DFT results

Compound	Space group	Case	Theory	Remark	Result
Ge2Mg3	R-3c	-	r²SCAN	-	cell volume per atom 20.4 Å³/atom
Ni2Rh	Cmcm	-	r²SCAN	-	number of electrons in occupied 3d states per Ni atom 8.7; band center ε_3d − EF of occupied Ni states -2.32 eV; number of electrons in occupied 4d states per Rh atom 8.3; band center ε_4d − EF of occupied Rh states -3.06 eV
In2S2Se2Zn	P1	F atom occupying a S lattice site, site 1a at 0.62 0.09 0.75, in the growth that favours it most	r2SCAN+rVV10 with HSE06 band edges	further charges may be stable	defect formation energy E^f for a mid-gap Fermi level 0.94 eV
Pm-3m HfRu(100)/P6322 CaTa4O11(10-12)	-	-	r2SCAN+rVV10	-	closest atomic contact across the interface 2.04 Å; interface dipole potential 0.991 eV
IrSr2	Fm-3m	-	r²SCAN	without LO-TO splitting	highest-frequency Γ mode without LO–TO splitting 133 cm⁻¹
Al8Mn4U	I4/mmm	-	r²SCAN	-	main component Vzz of the EFG tensor at Mn -5.85 ×10²¹ V/m²; asymmetry parameter of the electric field gradient at Mn 0.32; magnitude of the Mn quadrupole coupling constant 46.6 MHz; highest nuclear quadrupole resonance frequency of manganese 13.7 MHz
AgO2Sr	Cmmm	-	GGA-PBEsol	-	E_f -1.52 eV/atom
F3Rh	R-3c	Li in an interstitial position	r2SCAN with HSE06 band edges	further charges may be stable	no-phonon line energy for hole trapping by the defect in charge state 0 2.36 eV; Franck–Condon relaxation energy on hole trapping by the 0 charge state 0.31 eV; average vibrational quantum for hole capture by a center of charge 0 49 meV; lower bound on the Huang–Rhys factor S for hole capture in charge state 0 6.3; classical nonradiative hole-trapping barrier (defect charge 0 before capture) 3.43 eV; vertical emission energy for radiative hole capture by the 0 state 2.06 eV
Ir4V3Zn	P4/mmm	-	r²SCAN	-	magnetic moment 0.00 μB per atom
SnTe2Zn	P63mc	two-dimensional crystal, 3 layers	rVV10	-	cleaving energy 0.40 J/m^2
AlCoNb4W2	R-3m	-	PBEsol+DMFT	-	largest local d moment surviving at long times in the paramagnet 0.849 Bohr magnetons; maximum equal-time d-shell moment 1.739 Bohr magnetons; quasiparticle mass enhancement factor m*/mb 1.892
Zn4SeS3	P-43m	S on Zn's site	r2SCAN with HSE06 band edges	-	no-phonon line energy for hole trapping by the defect in charge state -1 1.78 eV; Franck–Condon relaxation energy on hole trapping by the -1 charge state 1.22 eV; average vibrational quantum for hole capture by a center of charge -1 10 meV; lower bound on the Huang–Rhys factor S for hole capture in charge state -1 120.9; classical nonradiative hole-trapping barrier (defect charge -1 before capture) 0.06 eV